DFT (r2SCAN) gives AlAu3BaGa (Cmcm) a Ba 5p electron count per atom (filled states) of 6.0, a mean energy of the filled barium 5p states measured from the Fermi level of -14.29 eV, an Au 5d electron count per atom (filled states) of 9.7, a mean energy of the filled gold 5d states measured from the Fermi level of -4.99 eV, a Ga 4s electron count per atom (filled states) of 1.5 and a mean energy of the filled gallium 4s states measured from the Fermi level of -6.58 eV.
r2SCAN+rVV10 with HSE06 band edges gives an In vacancy (V_In) in Bi3InSe8Sn2 (C2/m) (under the most favorable growth conditions for the defect) a formation energy at the VBM for charge state +3 of 1.49 eV, a formation energy at the VBM for charge state -2 of 2.49 eV and a formation energy at the VBM for charge state -3 of 2.61 eV.
DFT (r2SCAN) predicts that InLi2Y (Fm-3m) has a mean Bader basin volume V_Bader of Li of 3.7 Å³, a mean Bader basin volume V_Bader of Y of 21.3 Å³ and a mean Bader basin volume V_Bader of In of 51.4 Å³.
DFT (r2SCAN) gives NiPt2In4 (R-3m) a mean Bader basin volume V_Bader of Ni of 14.9 Å³, a mean Bader basin volume V_Bader of Pt of 24.7 Å³ and a mean Bader basin volume V_Bader of In of 19.5 Å³.
r2SCAN with HSE06 band edges predicts that a N-for-O substitution (N_O) in γ-Ca3O8P2 (18h site at (0.16, 0.84, 0.57)) (remark: further charges may be stable) has a number of unpaired electrons (q = +3) of 0.00, a number of unpaired electrons (q = +1) of 0.00, a number of unpaired electrons (q = 0) of 1 and a number of unpaired electrons (q = -1) of 0.00.
HSE12 gives CuIn3Nd (I4mm) a net magnetic moment μ of 0.62 μB per atom.
DFT (r2SCAN) gives AsLaS (Pnma) an interband contribution to ε_2 at 3 eV of 7.3 and an interband contribution to ε_2 at 5 eV of 10.
DFT (r2SCAN) gives Ca5Pd2Si (I4/mcm) a Pd 4d electron count per atom (filled states) of 9.7, a mean energy of the filled palladium 4d states measured from the Fermi level of -3.07 eV, a Si 3p electron count per atom (filled states) of 4.2 and a mean energy of the filled silicon 3p states measured from the Fermi level of -1.64 eV.
r2SCAN+U and HSE06 gives KNiP3O9 (R3) a static dielectric constant κ of 4.7.
DFT (r2SCAN) predicts that Ag2MgRh (P4/mmm) has an electric field gradient V_zz at Ag of 8.66 ×10²¹ V/m² and a (V_xx − V_yy)/V_zz at the Ag site of 0.17.
DFT (r2SCAN) gives Ta2V3Mo4 (C2/m) an electric field gradient V_zz at Ta of 4.97 ×10²¹ V/m², a (V_xx − V_yy)/V_zz at the Ta site of 0.46, an absolute value of eQV_zz/h at the tantalum nucleus of 381 MHz and a highest-frequency Ta NQR line of 79.8 MHz.
DFT (r2SCAN) gives GaMn5S8 (F-43m) a ħω_p of 1.82 eV, a v_F,rms of 2.47 ×10⁵ m/s, a figure of merit ρ_0λ of 38.1 ×10⁻¹⁶ Ω m² and a degree of transport spin polarisation of 99 %.
PET-OMat-S (machine-learned potential) gives CrCuTe4 (P2/m) a bulk modulus B_0 of 24 GPa.
PBE0 predicts that ordered Cs0.5Rb0.5LiTe (P4mm) has a calculated VBM–CBM gap of 3.63 eV.
DFT (r2SCAN) predicts that Cu3Ta7O19 (P63/m) has an electron Fröhlich coupling constant of 1.92, an electron polaron binding energy of 132 meV, an electron polaron mass of 1.1 m₀ and a mean energy of the longitudinal polar phonons of 67 meV.
r2SCAN+rVV10 gives amorphous As33Ag17S50 (remark: a learned potential made the glass; its conductivities tend to be high) a minimum thermal conductivity at 300 K (Cahill-Pohl model) of 0.41 W/(m K), a high-temperature amorphous limit of thermal conductivity (Cahill–Pohl) of 0.43 W/(m K), a longitudinal sound velocity of 3.03 km s⁻¹ and a transverse sound velocity of 1.58 km s⁻¹.
DFT (r2SCAN) predicts that Be8Os3Ti (P3m1) has a real part of the dielectric function at 633 nm of 5.2 and an Im(ε) at 633 nm of 25.
DFT (r2SCAN) predicts that GeLaNRh (P4/nmm) has a spectral reflectance R(λ) at 450 nm of 36 %, a spectral reflectance R(λ) at 550 nm of 31 %, a spectral reflectance R(λ) at 633 nm of 28 % and a spectral reflectance R(λ) at 650 nm of 28 %.
r2SCAN-L gives a Cl-for-Cu substitution (Cl_Cu) in rhombohedral CuLaO3 (sublattice concentration 1/8) a density of states within about 0.4 eV of the Fermi energy of 0.182 states/eV per atom.
DFT (r2SCAN) predicts that Zr2InN (R-3m) has a real part of the dielectric function at 633 nm of 0.38 and an Im(ε) at 633 nm of 26.
r2SCAN+rVV10 predicts that Se2TlTm (R-3m) has an n-type DOS effective mass of 2.6 m₀, an electron effective density of states (Nc) at 300 K of 1e+20 per cm³, an energy of the next conduction band above the lowest one of 0.14 eV, a hole effective mass of 0.28 m₀, a m_h* (DOS) of 0.32 m₀ and a N_v at 300 K of 4.5e+18 per cm³.
r2SCAN+rVV10 predicts that Zn(0001) deposited on Ni5Ge3(100) has a work of separation per unit area of 2.58 J/m^2, a shortest interatomic distance across the interface of 2.37 Å and a contact potential of -0.60 eV.
MACE-MPA-0 (machine-learned potential) predicts that Hf5Sb4 (I4/m) has an arithmetic mean of the Voigt and Reuss shear moduli of 29.25 GPa, an isotropic Young's modulus in the Voigt–Reuss–Hill (VRH) scheme of 72.01 GPa, an elastic stiffness constant C11 of 72.92 GPa, an elastic stiffness constant C12 of 43.37 GPa, an elastic stiffness constant C13 of 23.56 GPa and an elastic stiffness constant C33 of 76.23 GPa.
r2SCAN with HSE06 band edges predicts that a Te-for-As substitution (Te_As) in As2PtSi3 (P1) (Wyck. 1a, frac. coords. 0.44 0.69 0.31, most defect-favoring growth limit) (remark: further charges may be stable) has a formation energy at the VBM for charge state +1 of 0.42 eV and a formation energy at the VBM for charge state 0 of 1.17 eV.